InSiPS2 (No. 3) | r²SCAN+rVV10 | density: 3.35 g/cm³ | energy above competing phases: 23 meV/atom | cohesive energy: 4.00 eV/atom
VO5P (No. 5) | r2SCAN | density: 3.37 g/cm³ | energy above competing phases: 7 meV/atom | cohesive energy: 5.61 eV/atom
amorphous Ta0.6Si0.4Ox | r²SCAN+rVV10 (remark: a learned potential made the glass) | density: 5.460 g/cm³ | Young's modulus: 85.711 GPa | mean coordination of the cations: 4.889 | mean bond length: 1.834 Å | formation energy: -2.990 eV/atom
Co4ZrHfSi2 (No. 156) | r2SCAN | density: 9.02 g/cm³ | energy above competing phases: 46 meV/atom | cohesive energy: 5.63 eV/atom | states at Fermi level: 0.50 per eV per atom
amorphous B66Ba17Si17 oxide | r²SCAN+rVV10 (remark: a learned potential made the glass) | density: 2.977 g/cm³ | Young's modulus: 45.856 GPa | mean coordination of the cations: 4.148 | mean bond length: 1.906 Å | formation energy: -2.778 eV/atom
Y2ZnGa (Amm2) | r2SCAN | density: 5.497 g/cm³ | mean distance to the nearest neighbour: 2.864 Å | lattice constant a: 4.321 Å | lattice constant b: 3.906 Å | lattice constant c: 11.20 Å | mean distance from the Ga site to its 2 nearest neighbours: 2.705 Å
amorphous Fe0.6P0.24B0.1Ta0.06 | r2SCAN (remark: a learned potential made the glass) | density: 7.612 g/cm³ | formation energy: -0.157 eV/atom
ZnGaO(BO3) (Pnma) | r2SCAN | density: 5.25 g/cm³ | energy above competing phases: 52 meV/atom | cohesive energy: 5.26 eV/atom
BaBiFeTiO6 (Pmc21) | r²SCAN+U | density: 6.96 g/cm³ | energy above competing phases: 21 meV/atom
amorphous Al0.65Si0.35Ox | a learned potential | density: 2.653 g/cm³ | number density: 78.895 atoms/nm³ | mean coordination of the cations: 4.261
V2ZrO6 (No. 8) | r²SCAN+U | density: 4.72 g/cm³ | energy above competing phases: 63 meV/atom
VAgCs2Te4 (No. 70) | r²SCAN+rVV10 | density: 5.02 g/cm³ | energy above competing phases: 22 meV/atom | cohesive energy: 3.21 eV/atom